Computed values

Q: What does r2SCAN with HSE06 band edges give for the point defect Se_As in Ta4Co5As5 (I-4, no. 82) (2c position, (x, y, z) = (0, 0.5, 0.25))?
A: The (0/+) CTL above the VBM is 1.83 eV and the (0/+) CTL below the CBM is 0.05 eV.

Task: estimate the r2SCAN with HSE06 band edges result for the point defect Mo_Nb in Nb2O5 (P1, no. 1) (at (0.71, 0.47, 0.0), Wyckoff 1a) (remark: further charges may be stable).
Answer: (0/+) CTL above the VBM 2.74 eV

Q: What does DD-RSH-CAM give for the point defect V_Cu in kesterite Cu2ZnSnS4 (2c position, (x, y, z) = (0, 0.5, 0.25))?
A: The (−/0) CTL above the VBM is 0.06 eV and the (−/0) CTL below the CBM is 1.68 eV.

Task: estimate the r2SCAN+rVV10 with HSE06 band edges result for Te on Cd's site in Mg3CdTe4 (P-43m).
Answer: (+/2+) CTL above the VBM 0.39 eV, (+/2+) CTL below the CBM 2.36 eV, (0/+) CTL above the VBM 0.82 eV, (0/+) CTL below the CBM 1.94 eV, (−/0) CTL above the VBM 1.94 eV and (−/0) CTL below the CBM 0.81 eV

Q: What does PBE0 give for N_B–H_i in h-BN (P63/mmc, no. 194)?
A: The (0/+) CTL above the VBM is 2.86 eV.

Q: What does r2SCAN with HSE06 band edges give for the point defect Pt_Zr in Ba2PtZrO6 (Fm-3m, no. 225) (remark: further charges may be stable)?
A: The (0/+) CTL above the VBM is 0.93 eV, the (0/+) CTL below the CBM is 2.38 eV, the (−/0) CTL above the VBM is 1.99 eV, the (−/0) CTL below the CBM is 1.32 eV, the (2−/−) CTL above the VBM is 2.06 eV and the (2−/−) CTL below the CBM is 1.25 eV.

Task: estimate the r2SCAN with HSE06 band edges result for Dy on Ge's site in BeGeN2 (I-42d) (remark: further charges may be stable; 4f levels left out).
Answer: (−/0) CTL above the VBM 1.13 eV and (−/0) CTL below the CBM 3.33 eV

Task: estimate the hybrid DFT (HSE06) result for Ga_Si–In_Si in Si.
Answer: (−/0) CTL above the VBM 0.65 eV, (−/0) CTL below the CBM 0.49 eV, (2−/−) CTL above the VBM 1.09 eV and (2−/−) CTL below the CBM 0.05 eV

Task: estimate the hybrid DFT (HSE06) result for Si on Al's site next to interstitial H in theta-Al2O3 (C2/m) (remark: at or just beyond a band edge in HSE06).
Answer: (2−/0) CTL above the VBM 6.72 eV and (2−/0) CTL below the CBM -0.16 eV

Task: estimate the hybrid DFT (HSE06) result for the point defect Ge_Y in Y4GeO8 (Pnma, no. 62) (8d site (0.1, 0.01, 0.53)).
Answer: (−/+) CTL above the VBM 3.01 eV and (−/+) CTL below the CBM 2.00 eV

Task: estimate the DD-RSH-CAM result for the point defect V_O in Ca4Nb2O9 (P21/c, no. 14) (on the 4e position, fractional coordinates 0.48, 0.21, 0.22) (remark: further charges may be stable).
Answer: (+/2+) CTL above the VBM 4.80 eV, (+/2+) CTL below the CBM 1.45 eV, (0/+) CTL above the VBM 5.25 eV and (0/+) CTL below the CBM 1.01 eV

Q: What does hybrid DFT (HSE06) give for interstitial H in CdZnSe2 (R3m)?
A: The (−/+) CTL above the VBM is 1.49 eV and the (−/+) CTL below the CBM is 0.24 eV.

Task: estimate the hybrid DFT (HSE06) result for the point defect Sb_Te in NaCl-type BaTe.
Answer: (+/3+) CTL above the VBM 0.13 eV, (+/3+) CTL below the CBM 2.17 eV, (0/+) CTL above the VBM 0.32 eV, (0/+) CTL below the CBM 1.98 eV, (−/0) CTL above the VBM 1.00 eV and (−/0) CTL below the CBM 1.30 eV

Q: What does DD-RSH-CAM give for the point defect V_Ag in Ag2InAlTe4 (I-4, no. 82) (2c position, (x, y, z) = (0, 0.5, 0.25))?
A: The (−/0) CTL above the VBM is 0.05 eV and the (−/0) CTL below the CBM is 1.80 eV.

Q: What does r2SCAN with HSE06 band edges give for the point defect Cd_Ag in AgMnO4 (P21/c, no. 14) (remark: further charges may be stable)?
A: The (0/+) CTL above the VBM is 1.23 eV.

Task: estimate the r2SCAN with HSE06 band edges result for the point defect Sb_Sn in Ba2Sn (Pnma, no. 62) (remark: further charges may be stable).
Answer: (0/+) CTL above the VBM 0.36 eV and (0/+) CTL below the CBM 0.01 eV

Task: estimate the r2SCAN with HSE06 band edges result for the point defect V_Mg in tetragonal Sr2MgMoO6 (remark: further charges may be stable).
Answer: (2+/4+) CTL above the VBM 1.17 eV, (2+/4+) CTL below the CBM 2.37 eV and (2−/2+) CTL below the CBM 2.23 eV

Q: What does hybrid DFT (HSE06) give for interstitial H in LiHo3Ge2O8F2 (C2/c) (remark: 4f levels left out)?
A: The (−/+) CTL above the VBM is 4.25 eV and the (−/+) CTL below the CBM is 1.93 eV.

Task: estimate the DD-RSH-CAM result for interstitial Li in WO3 (Pbcn).
Answer: (0/+) CTL above the VBM 3.75 eV and (0/+) CTL below the CBM 0.00 eV

Q: What does hybrid DFT (HSE06) give for the point defect Ga_Sn in cassiterite (SnO2) (remark: further charges may be stable)?
A: The (0/+) CTL above the VBM is 0.44 eV, the (0/+) CTL below the CBM is 2.40 eV, the (−/0) CTL above the VBM is 0.70 eV and the (−/0) CTL below the CBM is 2.14 eV.

Q: What does hybrid DFT (HSE06) give for the point defect H_i in alpha-CaSiO3 (C2/c, no. 15)?
A: The (−/+) CTL above the VBM is 4.35 eV and the (−/+) CTL below the CBM is 2.19 eV.

Q: What does DD-RSH-CAM give for Br on Se's site in SiSe2 (P21/c) (site 4e at 0.28 0.03 0.62)?
A: The (−/+) CTL above the VBM is 2.47 eV and the (−/+) CTL below the CBM is 1.29 eV.

Q: What does hybrid DFT (HSE06) give for the point defect Li_Sr in Sr2NF (Fd-3m, no. 227) (remark: further charges may be stable)?
A: The (−/0) CTL above the VBM is 0.60 eV and the (−/0) CTL below the CBM is 1.85 eV.

Task: estimate the r2SCAN with HSE06 band edges result for Fe on Zn's site in ilmenite-type ZnTiO3 (R-3) (remark: further charges may be stable).
Answer: (+/3+) CTL above the VBM 0.97 eV, (+/3+) CTL below the CBM 3.80 eV, (0/+) CTL above the VBM 3.05 eV, (0/+) CTL below the CBM 1.72 eV and (−/0) CTL above the VBM 4.12 eV

Task: estimate the r2SCAN with HSE06 band edges result for the point defect Al_Zn in Zn4P6N12S (I-43m, no. 217).
Answer: (0/+) CTL above the VBM 4.97 eV, (0/+) CTL below the CBM 0.85 eV, (−/0) CTL above the VBM 5.05 eV and (−/0) CTL below the CBM 0.78 eV

Task: estimate the r2SCAN with HSE06 band edges result for the point defect O_S in zincblende MgS.
Answer: (0/+) CTL above the VBM 0.41 eV and (0/+) CTL below the CBM 4.12 eV

Q: What does hybrid DFT (HSE06) give for the point defect V_K in KZr(HPO4)(PO4) (P2/c, no. 13) (on the 2e position, fractional coordinates 0, 0.02, 0.25) (remark: further charges may be stable)?
A: The (−/0) CTL above the VBM is 0.85 eV and the (−/0) CTL below the CBM is 5.33 eV.

Q: What does r2SCAN with HSE06 band edges give for the point defect Sn_Sb in half-Heusler ScPtSb (F-43m, no. 216) (remark: Its formation energy is below zero at every Fermi level, so either the crystal takes up this defect in bulk, or a competing phase that would limit it isn't listed)?
A: The (−/0) CTL above the VBM is 0.02 eV and the (−/0) CTL below the CBM is 0.92 eV.

Q: What does r2SCAN with HSE06 band edges give for the point defect In_Cd in AgCd2GaS4 (I-42m, no. 121)?
A: The (0/+) CTL above the VBM is 2.07 eV and the (0/+) CTL below the CBM is 0.03 eV.

Q: What does hybrid DFT (HSE06) give for the point defect O_P in rock-salt LaP (Fm-3m, no. 225)?
A: The (0/+) CTL above the VBM is 0.13 eV and the (0/+) CTL below the CBM is 0.00 eV.

Task: estimate the hybrid DFT (HSE06) result for the point defect N_O in ordered W0.5Mo0.5O3 (Amm2, no. 38) (on the 4e position, fractional coordinates 0.5, 0.24, 0.34) (remark: further charges may be stable).
Answer: (−/3+) CTL above the VBM 1.58 eV and (−/3+) CTL below the CBM 1.15 eV

Task: estimate the PBE0 result for Ti on Hf's site next to a vacancy of Hf in HfO2 (Pca21) (remark: Ti_Hf–v_Hf(-4) may not be converged; Ti_Hf–v_Hf(-5) may not be converged; Ti_Hf–v_Hf can rearrange into a lower defect).
Answer: (5−/4−) CTL above the VBM 5.06 eV